{"formula": "V2ZnO6", "sg": "P-1, No. 2", "case": "p-type transport", "xc": "HSE06 + spin-orbit coupling", "maximum power factor divided by relaxation time at 300 K [×10¹⁰ W/(m K² s)]": 9.6, "maximum power factor divided by relaxation time at 600 K [×10¹⁰ W/(m K² s)]": 17, "maximum power factor divided by relaxation time at 900 K [×10¹⁰ W/(m K² s)]": 18}
{"formula": "ZnSnAsP", "sg": "I212121", "case": "holes", "xc": "r2SCAN + spin-orbit coupling", "remark": "The undoped crystal's own electrons and holes change the coefficient by 10 μV/K or more up to 10¹⁸ per cm³ at 900 K, and the second set's often at heavier doping and lower temperature too. Those values hang on the gap, and on giving electrons and holes the same relaxation time. r2SCAN usually makes a gap too narrow. HSE06 gives these bands a gap of 1.13 eV", "maximum power factor divided by relaxation time at 300 K [×10¹⁰ W/(m K² s)]": 11, "maximum power factor divided by relaxation time at 600 K [×10¹⁰ W/(m K² s)]": 36, "maximum power factor divided by relaxation time at 900 K [×10¹⁰ W/(m K² s)]": 68}
{"formula": "Sc2CaSe4", "sg": "P2/m, No. 10", "case": "conduction electrons", "xc": "r2SCAN + spin-orbit coupling", "remark": "The undoped crystal's own electrons and holes change the coefficient by 10 μV/K or more up to 10¹⁸ per cm³ at 900 K, and the second set's often at heavier doping and lower temperature too. Those values hang on the gap, and on giving electrons and holes the same relaxation time. r2SCAN usually makes a gap too narrow. HSE06 gives these bands a gap of 1.42 eV", "maximum power factor per unit relaxation time (PF/τ) for Seebeck magnitudes ≥ 100 μV/K at 300 K [×10¹⁰ W/(m K² s)]": 7.3}
{"formula": "SnBaTeO6", "sg": "P-31c, No. 163", "case": "conduction electrons", "xc": "r2SCAN + spin-orbit coupling", "maximum power factor divided by relaxation time at 300 K [×10¹⁰ W/(m K² s)]": 2.7, "maximum power factor divided by relaxation time at 600 K [×10¹⁰ W/(m K² s)]": 8.1, "maximum power factor divided by relaxation time at 900 K [×10¹⁰ W/(m K² s)]": 14}
{"formula": "Ga2GeTe", "sg": "I-42d, No. 122", "case": "p-type transport", "xc": "r2SCAN + spin-orbit coupling", "remark": "The undoped crystal's own electrons and holes change the coefficient by 10 μV/K or more up to 10¹⁸ per cm³ at 900 K, and the second set's often at heavier doping and lower temperature too. Those values hang on the gap, and on giving electrons and holes the same relaxation time. r2SCAN usually makes a gap too narrow. HSE06 gives these bands a gap of 1.00 eV", "maximum power factor per unit relaxation time (PF/τ) for Seebeck magnitudes ≥ 100 μV/K at 300 K [×10¹⁰ W/(m K² s)]": 5.1, "maximum power factor per unit relaxation time (PF/τ) for Seebeck magnitudes ≥ 100 μV/K at 600 K [×10¹⁰ W/(m K² s)]": 21, "maximum power factor per unit relaxation time (PF/τ) for Seebeck magnitudes ≥ 100 μV/K at 900 K [×10¹⁰ W/(m K² s)]": 49}
{"formula": "Ge3Sb4O12", "sg": "I-43d", "case": "holes", "xc": "HSE06 + spin-orbit coupling", "maximum power factor divided by relaxation time at 300 K [×10¹⁰ W/(m K² s)]": 8.7, "maximum power factor divided by relaxation time at 600 K [×10¹⁰ W/(m K² s)]": 9.1, "maximum power factor divided by relaxation time at 900 K [×10¹⁰ W/(m K² s)]": 8.8}
{"formula": "SnBe2GeP4", "sg": "I-4, No. 82", "case": "p-type transport", "xc": "HSE06 + spin-orbit coupling", "maximum power factor per unit relaxation time (PF/τ) for Seebeck magnitudes ≥ 100 μV/K at 300 K [×10¹⁰ W/(m K² s)]": 9.3, "maximum power factor per unit relaxation time (PF/τ) for Seebeck magnitudes ≥ 100 μV/K at 600 K [×10¹⁰ W/(m K² s)]": 36}
{"formula": "MgSrGe", "sg": "Pnma, No. 62", "case": "p-type transport", "xc": "r2SCAN + spin-orbit coupling", "remark": "The undoped crystal's own electrons and holes change the coefficient by 10 μV/K or more up to 10¹⁹ per cm³ at 600 K and up to 10²⁰ at 900 K, and the second set's often at heavier doping and lower temperature too. Those values, of which some even have their sign reversed, hang on the gap, and on giving electrons and holes the same relaxation time. r2SCAN usually makes a gap too narrow. HSE06 gives these bands a gap of 0.35 eV", "maximum power factor divided by relaxation time at 300 K [×10¹⁰ W/(m K² s)]": 5.3, "maximum power factor divided by relaxation time at 600 K [×10¹⁰ W/(m K² s)]": 18, "maximum power factor divided by relaxation time at 900 K [×10¹⁰ W/(m K² s)]": 32}
{"formula": "SnAgSeF", "sg": "P4/nmm, No. 129", "case": "p-type transport", "xc": "HSE06 + spin-orbit coupling", "maximum power factor divided by relaxation time at 300 K [×10¹⁰ W/(m K² s)]": 37, "maximum power factor divided by relaxation time at 600 K [×10¹⁰ W/(m K² s)]": 70, "maximum power factor divided by relaxation time at 900 K [×10¹⁰ W/(m K² s)]": 94}
{"formula": "Sb2O6S", "sg": "P2_12_12, No. 18", "case": "conduction electrons", "xc": "HSE06 + spin-orbit coupling", "maximum power factor divided by relaxation time at 300 K [×10¹⁰ W/(m K² s)]": 13, "maximum power factor divided by relaxation time at 600 K [×10¹⁰ W/(m K² s)]": 31, "maximum power factor divided by relaxation time at 900 K [×10¹⁰ W/(m K² s)]": 43}
{"formula": "InS", "sg": "Pnnm, No. 58", "case": "conduction electrons", "xc": "HSE06 + spin-orbit coupling", "maximum power factor divided by relaxation time at 900 K [×10¹⁰ W/(m K² s)]": 45}
{"formula": "CdCu2SiTe2S2", "sg": "Fmm2, No. 42", "case": "p-type transport", "xc": "HSE06 + spin-orbit coupling", "maximum power factor per unit relaxation time (PF/τ) for Seebeck magnitudes ≥ 100 μV/K at 300 K [×10¹⁰ W/(m K² s)]": 18}
{"formula": "BeZnSn2As4", "sg": "I-42m", "case": "electrons", "xc": "r2SCAN + spin-orbit coupling", "remark": "The undoped crystal's own electrons and holes change the coefficient by 10 μV/K or more up to 10¹⁸ per cm³ at 600 K and up to 10¹⁹ at 900 K, and the second set's often at heavier doping and lower temperature too. Those values hang on the gap, and on giving electrons and holes the same relaxation time. r2SCAN usually makes a gap too narrow. HSE06 gives these bands a gap of 0.73 eV", "maximum power factor per unit relaxation time (PF/τ) for Seebeck magnitudes ≥ 100 μV/K at 300 K [×10¹⁰ W/(m K² s)]": 3.3, "maximum power factor per unit relaxation time (PF/τ) for Seebeck magnitudes ≥ 100 μV/K at 600 K [×10¹⁰ W/(m K² s)]": 12, "maximum power factor per unit relaxation time (PF/τ) for Seebeck magnitudes ≥ 100 μV/K at 900 K [×10¹⁰ W/(m K² s)]": 29}
{"formula": "MgTe2O5", "sg": "Pbcn, No. 60", "case": "p-type transport", "xc": "r2SCAN + spin-orbit coupling", "maximum power factor divided by relaxation time at 300 K [×10¹⁰ W/(m K² s)]": 4.6, "maximum power factor divided by relaxation time at 600 K [×10¹⁰ W/(m K² s)]": 12, "maximum power factor divided by relaxation time at 900 K [×10¹⁰ W/(m K² s)]": 21}
{"formula": "ZrCuBiS4", "sg": "Imma, No. 74", "case": "p-type transport", "xc": "r2SCAN + spin-orbit coupling", "remark": "The undoped crystal's own electrons and holes change the coefficient by 10 μV/K or more up to 10¹⁹ per cm³ at 600 K and up to 10²⁰ at 900 K, and the second set's often at heavier doping and lower temperature too. Those values, of which some even have their sign reversed, hang on the gap, and on giving electrons and holes the same relaxation time. r2SCAN usually makes a gap too narrow. HSE06 gives these bands a gap of 0.87 eV", "maximum power factor divided by relaxation time at 300 K [×10¹⁰ W/(m K² s)]": 7.0, "maximum power factor divided by relaxation time at 600 K [×10¹⁰ W/(m K² s)]": 17, "maximum power factor divided by relaxation time at 900 K [×10¹⁰ W/(m K² s)]": 24}
{"formula": "BeZnTe2", "sg": "Pmn2_1, No. 31", "case": "p-type transport", "xc": "r2SCAN + spin-orbit coupling", "maximum power factor per unit relaxation time (PF/τ) for Seebeck magnitudes ≥ 100 μV/K at 300 K [×10¹⁰ W/(m K² s)]": 5.4}
{"formula": "AgCuZnSnSe4", "sg": "I-4", "case": "holes", "xc": "r2SCAN + spin-orbit coupling", "remark": "The undoped crystal's own electrons and holes change the coefficient by 10 μV/K or more up to 10¹⁸ per cm³ at 300 K, up to 10¹⁹ at 600 K and up to 10²⁰ at 900 K, and the second set's often at heavier doping and lower temperature too. Those values, of which some even have their sign reversed, hang on the gap, and on giving electrons and holes the same relaxation time. r2SCAN usually makes a gap too narrow. HSE06 gives these bands a gap of 0.75 eV", "maximum power factor divided by relaxation time at 300 K [×10¹⁰ W/(m K² s)]": 13, "maximum power factor divided by relaxation time at 600 K [×10¹⁰ W/(m K² s)]": 39, "maximum power factor divided by relaxation time at 900 K [×10¹⁰ W/(m K² s)]": 61}
{"formula": "monoclinic GeP", "case": "conduction electrons", "xc": "r2SCAN + spin-orbit coupling", "remark": "The undoped crystal's own electrons and holes change the coefficient by 10 μV/K or more up to 10¹⁹ per cm³ at 900 K, and the second set's often at heavier doping and lower temperature too. Those values hang on the gap, and on giving electrons and holes the same relaxation time. r2SCAN usually makes a gap too narrow. HSE06 gives these bands a gap of 1.10 eV", "maximum power factor per unit relaxation time (PF/τ) for Seebeck magnitudes ≥ 100 μV/K at 300 K [×10¹⁰ W/(m K² s)]": 14}
{"formula": "6H-CdI2", "sg": "P-3m1", "case": "holes", "xc": "r2SCAN + spin-orbit coupling", "maximum power factor divided by relaxation time at 600 K [×10¹⁰ W/(m K² s)]": 28, "maximum power factor divided by relaxation time at 900 K [×10¹⁰ W/(m K² s)]": 39}
{"formula": "BaS3O9", "sg": "P21", "case": "electrons", "xc": "HSE06 + spin-orbit coupling", "remark": "The electrons are so heavy that they may hop rather than move in bands, which the calculation assumes", "maximum power factor divided by relaxation time at 300 K [×10¹⁰ W/(m K² s)]": 3.8, "maximum power factor divided by relaxation time at 600 K [×10¹⁰ W/(m K² s)]": 3.0, "maximum power factor divided by relaxation time at 900 K [×10¹⁰ W/(m K² s)]": 2.3}
{"formula": "Bi2Sr3", "sg": "R-3, No. 148", "case": "p-type transport", "xc": "r2SCAN + spin-orbit coupling", "remark": "The undoped crystal's own electrons and holes change the coefficient by 10 μV/K or more up to 10¹⁸ per cm³ at 300 K, up to 10¹⁹ at 600 K and up to 10¹⁹ at 900 K, and the second set's often at heavier doping and lower temperature too. Those values hang on the gap, and on giving electrons and holes the same relaxation time. r2SCAN usually makes a gap too narrow. HSE06 gives these bands a gap of 0.25 eV", "maximum power factor divided by relaxation time at 300 K [×10¹⁰ W/(m K² s)]": 3.9, "maximum power factor divided by relaxation time at 600 K [×10¹⁰ W/(m K² s)]": 7.4, "maximum power factor divided by relaxation time at 900 K [×10¹⁰ W/(m K² s)]": 10}
{"formula": "monoclinic InSe", "case": "conduction electrons", "xc": "r2SCAN + spin-orbit coupling", "maximum power factor divided by relaxation time at 300 K [×10¹⁰ W/(m K² s)]": 21, "maximum power factor divided by relaxation time at 600 K [×10¹⁰ W/(m K² s)]": 63, "maximum power factor divided by relaxation time at 900 K [×10¹⁰ W/(m K² s)]": 110}
{"formula": "KYHP3O10", "sg": "P-1", "case": "holes", "xc": "r2SCAN + spin-orbit coupling", "remark": "The holes are so heavy that they may hop rather than move in bands, which the calculation assumes", "maximum power factor divided by relaxation time at 300 K [×10¹⁰ W/(m K² s)]": 4.6, "maximum power factor divided by relaxation time at 600 K [×10¹⁰ W/(m K² s)]": 4.7, "maximum power factor divided by relaxation time at 900 K [×10¹⁰ W/(m K² s)]": 4.4}
{"formula": "ZrK2O3", "sg": "Pnma, No. 62", "case": "conduction electrons", "xc": "HSE06 + spin-orbit coupling", "maximum power factor divided by relaxation time at 300 K [×10¹⁰ W/(m K² s)]": 3.0, "maximum power factor divided by relaxation time at 600 K [×10¹⁰ W/(m K² s)]": 8.7, "maximum power factor divided by relaxation time at 900 K [×10¹⁰ W/(m K² s)]": 16}